Computed values

Y3V2N6 in I4/mmm; r2SCAN; reflectivity (450 nm) 40 %; reflectivity (550 nm) 38 %; reflectivity (633 nm) 36 %; reflectivity (650 nm) 36 %
Ca3LaPt8 in P3m1; r2SCAN; reflectivity (450 nm) 48 %; reflectivity (550 nm) 52 %; reflectivity (633 nm) 56 %; reflectivity (650 nm) 57 %
NbC (niobium carbide) in P63/mmc; r2SCAN; reflectivity (450 nm) 42 %; reflectivity (550 nm) 45 %; reflectivity (633 nm) 55 %; reflectivity (650 nm) 57 %
La8CuSi2 in C2/m; r2SCAN; reflectivity (450 nm) 56 %; reflectivity (550 nm) 60 %; reflectivity (633 nm) 61 %; reflectivity (650 nm) 62 %
CaIr2Zn3 in P6/mmm; r2SCAN; reflectivity (450 nm) 43 %; reflectivity (550 nm) 57 %; reflectivity (633 nm) 66 %; reflectivity (650 nm) 67 %
CaPtSn3 in I4mm; r2SCAN; reflectivity (450 nm) 60 %; reflectivity (550 nm) 58 %; reflectivity (633 nm) 57 %; reflectivity (650 nm) 56 %
Mg16InAl12 in I-43m; r2SCAN; reflectivity (450 nm) 87 %; reflectivity (550 nm) 87 %; reflectivity (633 nm) 86 %; reflectivity (650 nm) 85 %
Zr2Cu2P3 in C2/m; r2SCAN; reflectivity (450 nm) 44 %; reflectivity (550 nm) 46 %; reflectivity (633 nm) 47 %; reflectivity (650 nm) 47 %
TiAg3 in P4/nmm; r2SCAN; reflectivity (450 nm) 72 %; reflectivity (550 nm) 74 %; reflectivity (633 nm) 73 %; reflectivity (650 nm) 73 %
Ca2Ni3CuGa4 in P-4m2; r2SCAN; reflectivity (450 nm) 56 %; reflectivity (550 nm) 63 %; reflectivity (633 nm) 62 %; reflectivity (650 nm) 62 %
La2NiAu3 in Pmm2; r2SCAN; reflectivity (450 nm) 50 %; reflectivity (550 nm) 47 %; reflectivity (633 nm) 52 %; reflectivity (650 nm) 54 %
Na2PdPtIn4 in Amm2; r2SCAN; reflectivity (450 nm) 56 %; reflectivity (550 nm) 63 %; reflectivity (633 nm) 68 %; reflectivity (650 nm) 68 %
CeRu3B2 in P6/mmm; r2SCAN; reflectivity (450 nm) 49 %; reflectivity (550 nm) 57 %; reflectivity (633 nm) 54 %; reflectivity (650 nm) 54 %
Sr2PdAg3Ga4 in P-4m2; r2SCAN; reflectivity (450 nm) 66 %; reflectivity (550 nm) 75 %; reflectivity (633 nm) 77 %; reflectivity (650 nm) 77 %
MgTiRhZn in P4mm; r2SCAN; reflectivity (450 nm) 50 %; reflectivity (550 nm) 52 %; reflectivity (633 nm) 50 %; reflectivity (650 nm) 49 %
BaMg3Pb2 in C2/m; r2SCAN; reflectivity (450 nm) 57 %; reflectivity (550 nm) 55 %; reflectivity (633 nm) 56 %; reflectivity (650 nm) 56 %